DFT results

According to r2SCAN+rVV10, Ge–As–Sb–Se glass (26 at.% Ge, 17 at.% As, 13 at.% Sb and 44 at.% Se) (remark: a learned potential made the glass) has a mass density of 4.80 g/cc.
At the r2SCAN+U level, sanguite (KCuCl3) in #14 shows a magnetic moment of 0.0 μB/atom.
According to DFT (r2SCAN), dolerophanite (Cu2O(SO4)) has a calculated energy band gap of 1.1 eV.
According to r2SCAN + SOC, electrons in Cu2Ga2Te3Se in C2 (remark: The undoped crystal's own electrons and holes change the coefficient by 10 μV/K or more up to 10¹⁸ per cm³ at 900 K, and the second set's often at heavier doping and lower temperature too. Those values hang on the gap, and on giving electrons and holes the same relaxation time. r2SCAN usually makes a gap too narrow. HSE06 gives these bands a gap of 1.19 eV) has a maximum power factor divided by relaxation time at room temperature of 6.3 ×10¹⁰ W/(m K² s), a maximum power factor divided by relaxation time at 600 K of 24 ×10¹⁰ W/(m K² s) and a maximum power factor divided by relaxation time at 900 K of 44 ×10¹⁰ W/(m K² s).
At the DFT (r2SCAN) level, Ca2Bi2O5 in #2 shows an elastic stiffness constant C45 of 0.6 GPa, an elastic stiffness constant C46 of 1.4 GPa and an elastic stiffness constant C56 of 3.8 GPa.
At the SCAN+rVV10 level, a neutral Sb-on-Ga antisite (site 2 of 4) in InGa4AlSb6 in Pm (24-atom cell) shows a calculated energy of the lowest unoccupied state relative to the highest occupied state of 0.000 eV.
At the r2SCAN+D3(BJ) level, a neutral Zr-on-Hf antisite in Hf2ZrS4Se2 in P-3m1 (36-atom cell) shows a calculated max. energy gap near EF of 0.415 eV and a calculated energy of the lowest unoccupied state relative to the highest occupied state of 0.415 eV.
According to DFT (r2SCAN), La2CoSi3 in #69 has an enthalpy of formation of -0.7 eV per atom.
According to DFT (r2SCAN), MgTi2Co2 in #127 has a Mg-site Vzz of 3.06 ×10²¹ V/m², a magnesium electric field gradient (EFG) asymmetry parameter of 0.03, an absolute value of the nuclear quadrupole coupling constant of magnesium of 14.7 MHz, a frequency of the uppermost Mg NQR line of 4.42 MHz, a Ti-site Vzz of 3.37 ×10²¹ V/m² and a titanium electric field gradient (EFG) asymmetry parameter of 0.30.
According to HSE06 + SOC, K2PdAs2 in #63 has a σaa/τ at zero doping and T = 900 K of 0.0041 ×10¹⁸ per Ω m s, an intrinsic σ/τ along b at 900 K of 0.00046 ×10¹⁸ per Ω m s and a ratio of c-axis electrical conductivity to relaxation time at 900 K without doping of 0.0035 ×10¹⁸ per Ω m s.
At the DFT (r2SCAN) level, RbOH·H2O in #36 shows an averaged Rb self-IFC of 38 N/m, an averaged O self-IFC of 382 N/m and an averaged H self-IFC of 226 N/m.
At the DFT (r2SCAN) level, NaCuHfTe2S in #63 shows an E_hull of 57 meV per atom, a cohesive energy per atom of 4.12 eV per atom, a ρ of 6.31 g/cc and a formation energy per atom including spin-orbit coupling of -0.977 eV per atom.
According to DFT (r2SCAN), CoAsTe in #198 has an occupation n_3d per Co atom of 7.9, a centroid of the occupied Co 3d PDOS (E_VBM = 0) of -1.48 eV, an occupation n_4s per As atom of 1.8, a centroid of the occupied As 4s PDOS (E_VBM = 0) of -10.64 eV, an occupation n_4p per As atom of 3.5 and a centroid of the occupied As 4p PDOS (E_VBM = 0) of -3.14 eV.
At the DFT (r2SCAN) level, Ti2Pd3Ag in #123 shows a nearest-neighbour Ti–Pd distance of 2.63 Å and a nearest-neighbour Pd–Ag distance of 2.84 Å.
At the DFT (r2SCAN) level, Pd4Sb in Cmmm shows a Sb-site Vzz of -4.48 ×10²¹ V/m², an antimony electric field gradient (EFG) asymmetry parameter of 0.52, an absolute value of the nuclear quadrupole coupling constant of antimony of 58.9 MHz and a frequency of the uppermost Sb NQR line of 16.9 MHz.
According to DFT (r2SCAN), Zn2SnSiN4 in #31 has a CBM effective mass of 0.23 m_e.